DFT results

r²SCAN run on BaBeGeO4 (I-4) finished: optical dielectric constant = 2.98, min. optical phonon freq. (Γ point) = 91 cm^-1, top of the phonon spectrum at Γ with the LO–TO correction applied = 911 cm^-1, mean wavenumber of the polar vibrational modes = 133 cm^-1